silver mercury indium telluride (Ag3Hg2In3Te8) (P-4, No. 81) was studied in Boltzmann equation in r2SCAN+rVV10, where its ratio of largest to smallest principal lattice thermal conductivity at 300 K from the phonon Boltzmann equation at the r²SCAN level equals 1.34, its κ_lat along the lowest-conductivity axis (T = 300 K, BTE, r²SCAN) equals 0.56 W m-1 K-1, its average phonon linewidth-to-frequency ratio at 300 K from the Boltzmann transport equation with r2SCAN equals 5.44 %, its κl,avg (300 K, phonon BTE, r2SCAN) equals 0.68 W m-1 K-1 and its direction-averaged lattice thermal conductivity κL for 20 nm grains at 300 K from dispersion-corrected r2SCAN equals 0.369 W m-1 K-1.
Y5Ru2O12 (C2/m) was studied in Boltzmann equation in r2SCAN (remark: without scattering by spins), where its ratio of largest to smallest principal lattice thermal conductivity at 300 K from the phonon Boltzmann equation at the r²SCAN level equals 1.66, its κ_lat along the lowest-conductivity axis (T = 300 K, BTE, r²SCAN) equals 8.17 W m-1 K-1 and its κl,avg (300 K, phonon BTE, r2SCAN) equals 10.48 W m-1 K-1.
Within Boltzmann equation in r2SCAN+rVV10, magnesium cadmium telluride (MgCd2Te3) (Cc, No. 9) is found to have a ratio of largest to smallest principal lattice thermal conductivity at 300 K from the phonon Boltzmann equation at the r²SCAN level of 1.13, a κ_lat along the lowest-conductivity axis (T = 300 K, BTE, r²SCAN) of 3.28 W m-1 K-1, an average phonon linewidth-to-frequency ratio at 300 K from the Boltzmann transport equation with r2SCAN of 1.76 % and a κl,avg (300 K, phonon BTE, r2SCAN) of 3.48 W m-1 K-1.
Ca1 Fe1 La1 O6 Ta1 (Pc, No. 7) was studied in Boltzmann equation in r2SCAN (remark: without scattering by spins), where its ratio of largest to smallest principal lattice thermal conductivity at 300 K from the phonon Boltzmann equation at the r²SCAN level equals 1.38, its κ_lat along the lowest-conductivity axis (T = 300 K, BTE, r²SCAN) equals 2.35 W m-1 K-1 and its r2SCAN direction-averaged lattice thermal conductivity κL at 300 K equals 2.78 W m-1 K-1.